DFT results

Ca2ZrTiN4 in P2/m, (10-1) surface, ending in N over CaTi, from the bulk band edges by DFT-r2SCAN → surface ionization potential (IP) 3.56 eV
K₃Cl₂I in P3̄m1, (112̄0) face, 4.6-Å-thick slab by r2SCAN+D3(BJ) → computed electronic band gap 4.61 eV
FeGe15Te8Se8 in P1 by DFT-r2SCAN → mass per unit volume 5.64 g cm⁻³, energy relative to the most stable decomposition products 84 meV per atom, atomisation energy per atom 3.24 eV/atom
BaPdAg₂Ga₄ in R3̄m by DFT-r2SCAN → nearest-neighbour bond length d(Ag–Ga) 2.65 Å, nearest-neighbour bond length d(Pd–Ga) 2.68 Å, nearest-neighbour bond length d(Ba–Ga) 3.40 Å
Rh₂Se₃ in Pbcn by DFT-r2SCAN → mean atoms-in-molecules (AIM) charge on Rh 0.33 e, mean atoms-in-molecules (AIM) charge on Se -0.22 e
MoNiP₂ in Pnma by DFT-r2SCAN → interband ε2 at 0.5 eV 49, interband ε2 at 0.75 eV 42, interband ε2 at 1 eV 32, interband ε2 at 1.25 eV 24, interband ε2 at 1.5 eV 21, interband ε2 at 2 eV 21
melt-quenched amorphous Si-N-O (40 at.% N and 20 at.% O, balance Si), H_O by DFT-HSE06 (remark: this method failed its lab check in oxides; a learned potential made the glass) → site-to-site spread (1σ) of the (+1/0) transition level above the valence band maximum 0.36 eV, site-to-site spread (1σ) of the (0/-1) transition level above the valence band maximum 0.52 eV, site-to-site spread (1σ) of the (+1/-1) transition level above the valence band maximum 0.34 eV
MnSnO₄ in I4̄m2, absolute temperature 300 K by r2SCAN+U → third-order force as a percentage of the second-order force for classical thermal displacements 14, 100 × τ_4ph⁻¹/τ_total⁻¹ for heat-carrying modes 8, percentage of lattice thermal conductivity from wave-like tunnelling 2
InAsSe in Pnma, electrons in the conduction band by HSE06 + spin-orbit coupling → Seebeck coefficient at 600 K and a carrier concentration of 1e+18 cm⁻³ -460 μV K⁻¹, Seebeck coefficient at 600 K and a carrier concentration of 1e+19 cm⁻³ -266 μV K⁻¹, Seebeck coefficient at 600 K and a carrier concentration of 1e+20 cm⁻³ -104 μV K⁻¹
AuSbBr₄ in C2/c by r2SCAN+rVV10 → volume 36.4 A^3/atom
Cs₂CaSnCl₆ in Fm3̄m by r2SCAN+rVV10 → mean atoms-in-molecules (AIM) charge on Cs 0.89 e, mean atoms-in-molecules (AIM) charge on Ca 1.57 e, mean atoms-in-molecules (AIM) charge on Sn 1.37 e, mean atoms-in-molecules (AIM) charge on Cl -0.79 e
Mn₂Pd₅Sn in Pbam by DFT-r2SCAN → maximum on-site magnetic moment 4.24 μ_B, saturation magnetization 0.00 T, absolute value of the spin polarization at EF 0.00 %, energy of the lowest non-ferromagnetic order relative to the ferromagnetic state -5 meV per magnetic atom
HfV₄ in C2/m, same cell size and shape as HfNb₄ by DFT-r2SCAN → computed electronic band gap 0.00 eV
MgSc3Cu2 in P4/mmm by SCAN → DOS near EF (about ±0.2 eV) 0.609 states/eV per atom
TlInI2 in Amm2 by r2SCAN+rVV10 → EFG Vzz (Tl) -2.16 ×10²¹ V/m², ηQ(Tl) 0.45, EFG Vzz (In) -5.76 ×10²¹ V/m², ηQ(In) 0.15, In quadrupolar coupling constant CQ (absolute value) 108 MHz, frequency of the uppermost In NQR line 17.9 MHz
LaSnTe3 in C2/m by r2SCAN shifted to the HSE06 gap + spin-orbit coupling → computed absorption onset energy minus bandgap 0.64 eV, energy at which direct absorption first reaches 10 per micrometre 1.70 eV, coefficient of direct absorption for 589 nm light 27 per μm, ideal solar cell efficiency for a 0.5 μm thick absorber with direct absorption only 4.6 %